First-principles data

Formula  Space group  Method  Remark  Result
N3TiZr2  P2/m, monoclinic  GGA-PBE  -  volume of the unit cell (12 atoms) 136.6 Å³; volume per atom 11.38 Å³
Y4Al2O9  P21/c  HSE06  -  volume of the unit cell 812.4 Å³; number of atoms in the cell 60
CrNaO6Si2  C2/c, monoclinic  r²SCAN+U  -  volume of the unit cell (Z = 4) 420.4 Å³
HfZrCu2  P4mm  vdW-DF3-opt2  -  volume of the unit cell 66.95 Å³; number of formula units Z 1
NiV2  Fm-3m, cubic  LDA  -  volume of the unit cell 162.6 Å³; number of formula units Z 4
CdI4Zn  P-3m1, trigonal  r²SCAN+rVV10  -  volume of the unit cell (12 atoms) 434.4 Å³; volume per atom 36.20 Å³
MgCd2SnO4  P3m1  SevenNet-0 (machine-learned potential)  -  volume of the unit cell (8 atoms) 130.9 Å³
Mo2NbSe2Te4  P3m1, trigonal  BEEF-vdW  -  volume of the unit cell 237.6 Å³; number of formula units Z 1
Mg3PtZn  Pmmn, orthorhombic  r²SCAN  -  volume of the unit cell 184.1 Å³; number of formula units Z 2; volume per atom 18.41 Å³
Al3Au2Hf3Rh  P-62m, hexagonal  GGA-PBEsol  -  volume of the unit cell 156.4 Å³; number of atoms in the cell 9
NaLaHf2S6  Amm2  GGA-PBE  -  volume of the unit cell 494.4 Å³; number of atoms in the cell 20
TaAlF5  Immm  LDA  -  volume of the unit cell (Z = 2) 174.6 Å³; volume per atom 12.47 Å³
CdS4Se2Zn5  P3m1, trigonal  PET-OMat-S (machine-learned potential)  -  volume of the unit cell (12 atoms) 267.1 Å³
Co2Mn3Si3  P63/mcm, hexagonal  r²SCAN  -  volume of the unit cell 189.9 Å³; number of formula units Z 2
Ca4O9Ta2  P63/m, hexagonal  MACE-MPA-0 (machine-learned potential)  -  volume of the unit cell 432.4 Å³; number of formula units Z 2; volume per atom 14.41 Å³
BaSrZnB2O6  Cm  r²SCAN+D3(BJ)  -  volume of the unit cell (Z = 2) 262.9 Å³
Cs2Ga2SeTe3  C2, monoclinic  SevenNet-l3i5 (machine-learned potential)  -  volume of the unit cell 638.3 Å³; number of formula units Z 2; volume per atom 39.90 Å³
Fe10V9O30  P1  r²SCAN+U  -  volume of the unit cell 503.7 Å³; number of formula units Z 1; volume per atom 10.28 Å³
SrNi2Ta2O9  Cmc21  PBE+U  -  volume of the unit cell (Z = 4) 733.0 Å³
La3Fe2Ta2O12  P1  GGA-PBE  -  volume of the unit cell 254.4 Å³; number of atoms in the cell 19
CdHgPb4S4Se2  P1, triclinic  HSE06  -  volume of the unit cell 330.4 Å³; number of atoms in the cell 12
Cl6Cs2GeZn  Fm-3m, cubic  GGA-PBEsol  doubtful: two programs disagree under PBEsol  volume of the unit cell (Z = 4) 1054 Å³
CuNiF5  P-1  r²SCAN+U  -  volume of the unit cell (7 atoms) 82.11 Å³; volume per atom 11.73 Å³
YLaSb2Te2  P4mm  GGA-PBEsol  -  volume of the unit cell (Z = 1) 171.8 Å³
BiSb2ScTe6  R3m, rhombohedral  LDA  -  volume of the unit cell (hexagonal axes, Z = 3) 931.0 Å³
I4Zr  P-43m, cubic  r²SCAN+D3(BJ)  doubtful  volume of the unit cell 238.7 Å³; number of formula units Z 1
FeP2RhSr  I-4m2, tetragonal  MACE-MPA-0 (machine-learned potential)  -  volume of the unit cell 177.3 Å³; number of atoms in the cell 10
AlInNSb  Cm, monoclinic  GGA-PBE  -  volume of the unit cell (Z = 2) 163.5 Å³; volume per atom 20.44 Å³
AuGeSb  F-43m, cubic  optB88-vdW  -  volume of the unit cell (Z = 4) 298.5 Å³; volume per atom 24.87 Å³
PdTl2  I4/mcm  PET-OMat-S (machine-learned potential)  -  volume of the unit cell 284.4 Å³; number of formula units Z 4; volume per atom 23.70 Å³
Ga2NV4  I41/amd, tetragonal  r²SCAN+rVV10  -  volume of the unit cell (Z = 4) 352.0 Å³
BiSc2Te  C2/m, monoclinic  HSE06  -  volume of the unit cell 208.0 Å³; number of formula units Z 2